Computed values

According to PET-MAD, harmonic, on a structure that the potential relaxed and DFT didn't, Ca4P2Se (I-42d) has a MLIP-predicted lowest ω_opt(Γ) (< 0 if imaginary) of 91 cm^-1, a ML-potential frequency of the top Gamma-point phonon excluding the LO shift of 286 cm^-1, a lowest cell-doubling zone-boundary phonon frequency (MLIP, imaginary modes shown as negative) of 68 cm^-1, a MLIP minimum phonon frequency ω_min (negative if imaginary, otherwise 0) of 0 cm^-1, a maximum phonon frequency (machine-learning potential) of 336 cm^-1 and a MLIP-predicted mean phonon wavenumber of 178 cm^-1.
At the a learned potential, harmonic, on a structure that the potential relaxed and DFT didn't level, Na₃LiMg₄Al₂P₆O₂₄ (C2) (element: Li) shows a MLIP-predicted lowest ω_opt(Γ) (< 0 if imaginary) of 48 cm^-1, a ML-potential frequency of the top Gamma-point phonon excluding the LO shift of 1200 cm^-1, a lowest cell-doubling zone-boundary phonon frequency (MLIP, imaginary modes shown as negative) of -7 cm^-1 and a maximum phonon frequency (machine-learning potential) of 1220 cm^-1.